* orthorhombic HfTaPt6 in No. 25: PBE unit cell volume 129.8 Å³, number of atoms in the cell 8, volume per atom 16.22 Å³
* La2(CN2)3 in C2/m: r2SCAN volume of the unit cell 330.0 Å³, number of atoms in the cell 22
* Ir10BeZn9 in Cm: r2SCAN cell volume V (40 atoms) 546.4 Å³, volume per atom 13.66 Å³
* tetragonal AcOI in No. 129: r²SCAN+rVV10 cell volume (6 atoms) 167.0 Å³, volume per atom 27.83 Å³
* monoclinic Ca5Si2N6 in No. 15: r2SCAN conventional cell volume (Z = 4) 737.4 Å³, volume per atom 14.18 Å³
* tetragonal DyCuGa3 in No. 119: r2SCAN conventional cell volume (10 atoms) 173.8 Å³
* cubic Ti3AgC in No. 221: r2SCAN volume of the unit cell (5 atoms) 73.35 Å³, volume per atom 14.67 Å³
* orthorhombic Pt2Se in No. 62: r2SCAN cell volume V 442.8 Å³, number of atoms in the cell 24